First-principles data

DFT-r2SCAN predicts that monoclinic Ag1 F6 Na2 Y1 (P2_1/c) has an effective mass of holes in the a direction of 5.8 m0 and a b-axis hole mass mh,b of 6.4 m0.

r2SCAN + spin-orbit coupling gives orthorhombic Ag2 Ni1 Pd4 (Cmmm) a m_orb(Ni) for M ∥ c of 0.065 μ_B and an orbital moment μL of Ni for spins parallel to the a axis of 0.065 μ_B.